Computed values

compound & space group & method & result \\
\hline
CsPb$_{2}$F$_{5}$ & I4/mmm & SevenNet-l3i5 (machine-learned potential) & unit cell volume (Z = 2) 339.2 Å³ \\
Zn$_{2}$YNbO$_{6}$ & Cc & DFT-r2SCAN & unit cell volume 519.8 Å³; number of atoms in the cell 40 \\
In$_{2}$Bi$_{3}$SbTe$_{2}$ & P1 & PET-OMat-S (machine-learned potential) & unit cell volume 273.7 Å³; number of formula units Z 1 \\
Ba$_{2}$Cu$_{4}$ScO$_{3}$ & I4/mmm & DFT-r2SCAN & unit cell volume (40 atoms) 663.6 Å³; volume per atom 16.59 Å³ \\
Mn$_{3}$Se$_{4}$ & Fd$\bar{3}$m & BEEF-vdW & unit cell volume 1251 Å³; number of formula units Z 8 \\
Ga2AlAs3 & I-4m2 & GFN1-xTB (tight binding) & unit cell volume (Z = 2) 278.6 Å³; volume per atom 23.22 Å³ \\
TiGaN$_{2}$ & P4/mmm & DFT-r2SCAN & unit cell volume 38.82 Å³; number of atoms in the cell 4; volume per atom 9.706 Å³ \\
RhCo$_{6}$Pd & Amm2 & DFT-PBEsol & unit cell volume 182.8 Å³; number of formula units Z 2 \\
BaPbTi$_{2}$O$_{6}$ & Pmm2 & DFT-PBE & unit cell volume (10 atoms) 138.8 Å³ \\
TaAl & P4/mmm & DFT (LDA) & unit cell volume 31.95 Å³; number of formula units Z 1 \\
CdMoTeO6 & P-421m & r2SCAN+rVV10 & unit cell volume 248.9 Å³; number of atoms in the cell 18 \\
Ba2LaRuO6 & P-1 & DFT-HSE06 & unit cell volume (Z = 1) 155.1 Å³ \\
LuGeBi & Cmcm & DFT-HSE06 & unit cell volume (Z = 4) 294.8 Å³ \\
Ba2ScBiO6 & Fm-3m & DFT-PBEsol & unit cell volume (Z = 4) 582.7 Å³; volume per atom 14.57 Å³ \\
BiSb2S3 & P-3m1 & rev-vdW-DF2 & unit cell volume (Z = 2) 315.4 Å³ \\
Cu$_{29}$S$_{4}$ & P4mm & r2SCAN+rVV10 & unit cell volume (Z = 1) 413.8 Å³; volume per atom 12.54 Å³ \\
Zn$_{3}$CuSe$_{4}$ & P$\bar{4}$3m & DFT-PBEsol & unit cell volume (8 atoms) 173.9 Å³ \\
scheelite LiGdF$_{4}$ & - & optB86b-vdW & unit cell volume (Z = 4) 300.0 Å³ \\
Mo$_{3}$Co$_{2}$Ni & Cmmm & PET-OMat-S (machine-learned potential) & unit cell volume 155.7 Å³; number of formula units Z 2 \\
Sc$_{2}$AlN$_{3}$ & C2/m & PET-OMAD-S (machine-learned potential) & unit cell volume (24 atoms) 246.3 Å³; volume per atom 10.26 Å³ \\
ZrSnS$_{4}$ & P$\bar{4}$m2 & PET-MAD-S 1.6 (machine-learned potential) & unit cell volume 132.3 Å³; number of formula units Z 1 \\
Co$_{3}$TiS$_{5}$ & C2/m & r2SCAN+rVV10 & unit cell volume (144 atoms) 2170 Å³ \\
Ga4PBi3 & P-43m & DFT-r2SCAN & unit cell volume 229.2 Å³; number of formula units Z 1; volume per atom 28.65 Å³ \\
La$_{3}$GeSe$_{6}$ & Cmc2$_{1}$ & r2SCAN+rVV10 & unit cell volume (Z = 4) 1185 Å³; volume per atom 29.62 Å³ \\